DFT results

compound  space group  theory  result
LaScInN3  No. 10  hybrid DFT (HSE06)  volume of the conventional unit cell 170.3 Å³; number of formula units Z 2
NbCu3  No. 123  DFT (r2SCAN)  unit cell volume 52.64 Å³; number of atoms in the cell 4
K2Ca(CO3)2  R-3m  SCAN  unit cell volume (hexagonal axes, Z = 3) 445.5 Å³
Ba5Ac2Nb16O40  No. 6  DFT (r2SCAN)  conventional cell volume (Z = 1) 867.5 Å³
Pd3In2Sn3  R-3m  DFT (PBEsol)  unit cell volume (hexagonal axes) 478.5 Å³; number of formula units Z 3
TlFeO2  No. 155  DFT (r2SCAN)  volume of the conventional unit cell (hexagonal axes) 383.0 Å³; number of formula units Z 6
Sn4AsIBr4  No. 8  DFT (r2SCAN)  volume of the conventional unit cell 699.3 Å³; number of atoms in the cell 20
GaAlAs2  No. 160  PET-MAD-S 1.6 (machine-learned potential)  unit cell volume (hexagonal axes) 548.7 Å³; number of formula units Z 6
NaLi2Co3O6  No. 12  PET-OMAD-S (machine-learned potential)  cell volume (Z = 2) 202.8 Å³; volume per atom 8.449 Å³
PaPt2Sn  No. 194  DFT (LDA)  unit cell volume (8 atoms) 157.7 Å³; volume per atom 19.71 Å³
PbHgSeTe  P3m1  DFT (PBEsol)  conventional cell volume 142.9 Å³; number of formula units Z 1
Ba3Y2MoO9  No. 15  DFT (r2SCAN)  cell volume (Z = 4) 924.0 Å³
SrGe2Te3  No. 164  HSE12  unit cell volume (6 atoms) 180.8 Å³
Ba3Ti2O7  No. 42  MACE-MPA-0+D3(BJ) (machine-learned potential)  unit cell volume (Z = 4) 695.5 Å³; volume per atom 14.49 Å³
Ni2GeSi  Pmn21  PET-MAD-S 1.6 (machine-learned potential)  unit-cell volume 100.8 Å³; number of formula units Z 2
Sr6Sn2Ge  P-62m  DFT (r2SCAN)  cell volume 332.2 Å³; number of atoms in the cell 9